| compound | symmetry | method | remark | total spin moment [μB per formula unit] |
|---|---|---|---|---|
| TiTaCN | P4/mmm, #123 | DFT (r2SCAN) | - | 0.00 |
| ZnAlPSe | Pmn21, #31 | DFT (r2SCAN) | - | 0.00 |
| Ge2MoSiO6 | R3 | r2SCAN+rVV10 | another spin order may be lower | 2.0 |
| WMn2Zn | P4/mmm, #123 | WC | another spin order may be lower | 1.73 |